DFT results

At the DFT-PBEsol level, W$_2$MoCrN$_4$ in P$\bar{6}$ shows a unit-cell volume of 226.2 Å³ and a number of formula units Z of 3. According to PBE+U, AuVO$_2$ in Ama2 has a unit cell volume of 415.7 Å³ and a number of formula units Z of 8.